Calculated properties

With DFT (PBEsol), we obtain for KNb2O4 [Pmmn] a bulk modulus B of 99 GPa. With r2SCAN+rVV10, we obtain for ordered Mg0.75Hg0.25Se [P-43m, #215] a bulk modulus B of 51 GPa. With DFT (PBEsol), we obtain for V3GeN [Cmcm, #63] a bulk modulus B of 216 GPa. With DFT (r2SCAN), we obtain for Ga7N6 [P3m1, #156] a bulk modulus B of 171 GPa. With DFT (PBEsol), we obtain for KLuTe4 [P4/nbm] a bulk modulus B of 31 GPa. Calculations on Cd2RhAl3 [R-3m] (at 10 GPa) with DFT (r2SCAN) yield a bulk modulus B of 151 GPa. With DFT (r2SCAN), we obtain for spinel Ni3S4 a bulk modulus B of 102 GPa. Calculations on InGeSiP [Cc, #9] with r2SCAN+rVV10 yield a bulk modulus B of 76 GPa. With DFT (PBEsol), we obtain for CsKAg2Te2 [P-3m1, #164] a bulk modulus B of 27 GPa. With DFT (r2SCAN), we obtain for PdGeRuO6 [P42nm] a bulk modulus B of 244 GPa. With DFT (r2SCAN), we obtain for Ba2FeCo3As4 [Cm] a bulk modulus B of 61 GPa. With DFT (r2SCAN), we obtain for BaAlRuO6 [P312, #149] a bulk modulus B of 92 GPa. With DFT (r2SCAN), we obtain for RhSb [Pnma, #62] a bulk modulus B of 147 GPa. Calculations on LaRuP [P4/nmm, #129] with DFT (PBEsol) yield a bulk modulus B of 55 GPa. With DFT (r2SCAN), we obtain for Sr2YRh4Sb3 [P-4m2, #115] a bulk modulus B of 98 GPa. With DFT (r2SCAN), we obtain for Sr3Pd2Sn7 [Cmmm] a bulk modulus B of 56 GPa. With PET-MAD-S 1.6 (machine-learned potential), we obtain for Ti3Mo [Immm, #71] a bulk modulus B of 137 GPa. With r2SCAN+rVV10, we obtain for C4H3O2N2I [P21, #4] a bulk modulus B of 16 GPa. Calculations on Sc6O [P-31m, #162] with DFT (r2SCAN) yield a bulk modulus B of 73 GPa. Calculations on Ni2CuZn3 [P4/mmm] with DFT (r2SCAN) yield a bulk modulus B of 155 GPa. Calculations on Na3AlF6 [P21/c, #14] with DFT (r2SCAN) yield a bulk modulus B of 58 GPa. With DFT (r2SCAN), we obtain for Ca3Ni8Pt [R-3m, #166] a bulk modulus B of 123 GPa. With MACE-MPA-0 (machine-learned potential), we obtain for SrPdNiZn [R3m] a bulk modulus B of 53 GPa. With DFT (r2SCAN), we obtain for Zr3Rh5 [Cmcm, #63] a bulk modulus B of 196 GPa. Calculations on AgNiIrF6 [P-31c] with r2SCAN+U yield a bulk modulus B of 57 GPa. With PET-OMat-S (machine-learned potential), we obtain for Hf6InN [R-3] a bulk modulus B of 120 GPa. With r2SCAN+U, we obtain for La2TiVO6 [P21/c, #14] a bulk modulus B of 165 GPa. Calculations on ScCu2Zn10 [Fmmm] with DFT (r2SCAN) yield a bulk modulus B of 105 GPa. Calculations on Ta2Nb3CN4 [P3m1, #156] with DFT (PBEsol) yield a bulk modulus B of 335 GPa. Calculations on BaAg4Te3 [Cmcm, #63] with r2SCAN+rVV10 yield a bulk modulus B of 45 GPa. With PET-OMAD-S (machine-learned potential), we obtain for ScTe2 [Immm, #71] a bulk modulus B of 54 GPa. Calculations on Ba2Cu(PO4)2 [C2/m, #12] with DFT (r2SCAN) yield a bulk modulus B of 68 GPa.